Crystal; Space group; Theory; Result
Ni(ClO4)2; No. 148; r2SCAN+U; "interlayer sliding barrier 1.29 meV/Å^2; interlayer slip barrier (harder-to-shear interface if there are two) 1.29 meV/Å^2"
intermetallic RhPt; No. 129; WC; average volume per atom 14.5 Å³/atom